DFT results

| crystal | space group | theory | volume of the conventional unit cell [Å³] | number of atoms in the cell |
|---|---|---|---|---|
| monoclinic LiBaNiF6 | Cc | r2SCAN+U | 515.5 | 36 |